crystal, space group, system, functional, result
BiIn2Au3Co2, Pmm2, P = 4 GPa, PBEsol+DMFT, linear specific heat coefficient γ 54.024 mJ/(mol K²)
Ni3LuSi2, P6/mmm, -, PBEsol+DMFT, linear specific heat coefficient γ 9.366 mJ/(mol K²)
AlCo2La6, Immm, -, r2SCAN, energy above the ground-state hull 28 meV/atom; cohesive energy (E_coh) 4.20 eV/atom; DOS at E_F 0.88 per eV per atom; bare Sommerfeld coefficient 18.72 mJ/(mol K²); volumetric mass density 6.37 g/cc
Ga2NiNb6, P-62m, -, r2SCAN, energy above the ground-state hull 47 meV/atom; cohesive energy (E_coh) 5.70 eV/atom; DOS at E_F 0.69 per eV per atom; bare Sommerfeld coefficient 14.67 mJ/(mol K²); volumetric mass density 8.32 g/cc
Ru3PaH, Pm-3m, -, r2SCAN, energy above the ground-state hull 0.0 meV/atom; cohesive energy (E_coh) 5.90 eV/atom; DOS at E_F 0.66 per eV per atom; bare Sommerfeld coefficient 7.80 mJ/(mol K²); volumetric mass density 13.35 g/cc; formation enthalpy with spin-orbit coupling -0.405 eV/atom
MgGaSn, I4mm, -, r2SCAN, energy above the ground-state hull 182 meV/atom; cohesive energy (E_coh) 2.56 eV/atom; DOS at E_F 0.41 per eV per atom; bare Sommerfeld coefficient 2.91 mJ/(mol K²); volumetric mass density 5.42 g/cc; formation enthalpy with spin-orbit coupling 0.041 eV/atom
SrRuPdAs2, I-4m2, -, r2SCAN, energy above the ground-state hull 99 meV/atom; cohesive energy (E_coh) 4.30 eV/atom; DOS at E_F 0.69 per eV per atom; bare Sommerfeld coefficient 8.15 mJ/(mol K²); volumetric mass density 7.27 g/cc
Ni2Co3Ru, P3m1, -, PBEsol+DMFT, linear specific heat coefficient γ 69.90 mJ/(mol K²)
IrEuGeH, P4/nmm, -, r2SCAN, energy above the ground-state hull 0.0 meV/atom; cohesive energy (E_coh) 4.65 eV/atom; DOS at E_F 0.67 per eV per atom; bare Sommerfeld coefficient 6.28 mJ/(mol K²); volumetric mass density 10.4 g/cc; formation enthalpy with spin-orbit coupling -0.765 eV/atom
Au5Pt5Sr2, Pmmm, -, r2SCAN, energy above the ground-state hull 0.0 meV/atom; cohesive energy (E_coh) 4.65 eV/atom; DOS at E_F 0.38 per eV per atom; bare Sommerfeld coefficient 10.7 mJ/(mol K²); volumetric mass density 14.86 g/cc; formation enthalpy with spin-orbit coupling -0.550 eV/atom
InZn3Ag3, P6_3/m, -, r2SCAN, energy above the ground-state hull 35 meV/atom; cohesive energy (E_coh) 2.22 eV/atom; DOS at E_F 0.24 per eV per atom; bare Sommerfeld coefficient 4.06 mJ/(mol K²); volumetric mass density 9.06 g/cc
Zn7CdSe8, F-43m, -, r2SCAN, equilibrium volume at 300 K 23.66 Å3/atom; ρ(300 K) 5.27 g/cc; B_static 63 GPa; incompressibility at 0 K 62 GPa; incompressibility at 300 K 61 GPa; isobaric heat capacity at 300 K 382 J/(mol K)
half-Heusler BiPtSc, -, -, PET-OMAD-S (machine-learned potential), lowest ω_opt(Γ) (< 0 if imaginary) 133.5 cm^-1; orientation-averaged linear thermal expansion coefficient α_L(300 K) 10.44 10⁻⁶/K; Grüneisen γ(300 K) 1.836; constant-pressure heat capacity at 300 K 72.99 J/(mol K); entropy (298.15 K) 115.47 J/(mol K)
Tl2ZnMg3Y2Gd, Amm2, -, r2SCAN, energy above the ground-state hull 0.0 meV/atom; cohesive energy (E_coh) 2.97 eV/atom; DOS at E_F 0.38 per eV per atom; bare Sommerfeld coefficient 8.10 mJ/(mol K²); volumetric mass density 6.62 g/cc; formation enthalpy with spin-orbit coupling -0.444 eV/atom
CoMn3, P-6m2, -, PBEsol+DMFT, linear specific heat coefficient γ 15.884 mJ/(mol K²)
Au3Ir3RhLa8, R-3m, -, r2SCAN, energy above the ground-state hull 34 meV/atom; cohesive energy (E_coh) 5.38 eV/atom; DOS at E_F 0.46 per eV per atom; bare Sommerfeld coefficient 16.4 mJ/(mol K²); volumetric mass density 8.90 g/cc; formation enthalpy with spin-orbit coupling -0.793 eV/atom
SnAu4Sr2Ge3, P-4m2, -, r2SCAN, energy above the ground-state hull 9 meV/atom; cohesive energy (E_coh) 3.74 eV/atom; DOS at E_F 0.35 per eV per atom; bare Sommerfeld coefficient 8.2 mJ/(mol K²); volumetric mass density 9.64 g/cc; formation enthalpy with spin-orbit coupling -0.541 eV/atom
RuPt2Al4, R-3m, -, r2SCAN, energy above the ground-state hull 0.0 meV/atom; cohesive energy (E_coh) 5.60 eV/atom; DOS at E_F 0.24 per eV per atom; bare Sommerfeld coefficient 4.06 mJ/(mol K²); volumetric mass density 9.43 g/cc; formation enthalpy with spin-orbit coupling -1.013 eV/atom
PtCrSbO6, P42nm, -, r²SCAN+U, C_v(50 K) 14.4 J/(mol K); C_v(100 K) 54.9 J/(mol K); C_v(200 K) 118.8 J/(mol K); C_v(298 K) 157.5 J/(mol K); C_v(600 K) 202.5 J/(mol K); C_v(1000 K) 216.0 J/(mol K)
Lu4LiGe4, Pnma, -, "r²SCAN, harmonic", "vibrational contribution to the entropy at 298 K using the r²SCAN functional 333.0 J/(mol K); r2SCAN wavenumber of the highest optical mode at Γ excluding the non-analytical term 394 cm^-1; frequency of the most unstable phonon mode from r2SCAN (negative, or 0 if all modes are stable) 0 cm^-1; lowest zone-center optical phonon frequency from r2SCAN (imaginary modes shown as negative) 51 cm^-1; ⟨ω_ph⟩ (r2SCAN) 149 cm^-1; zero-point energy (r2SCAN) 27.8 meV/atom"
Mo3Ta4, I4/mmm, -, r2SCAN, energy above the ground-state hull 3 meV/atom; cohesive energy (E_coh) 7.14 eV/atom; DOS at E_F 0.88 per eV per atom; bare Sommerfeld coefficient 14.49 mJ/(mol K²); volumetric mass density 14.27 g/cc; formation enthalpy with spin-orbit coupling -0.188 eV/atom
RhMnCaP2, I-4m2, "ε_[100] = -0.5%, uniaxial", PBEsol+DMFT, linear specific heat coefficient γ 6.265 mJ/(mol K²)
CuPtPd4Au2, I4/mmm, -, PBEsol+DMFT, linear specific heat coefficient γ 17.760 mJ/(mol K²)
AlAg4Mg2Ba, R-3m, -, r2SCAN, energy above the ground-state hull 111 meV/atom; cohesive energy (E_coh) 2.71 eV/atom; DOS at E_F 0.53 per eV per atom; bare Sommerfeld coefficient 10.08 mJ/(mol K²); volumetric mass density 5.85 g/cc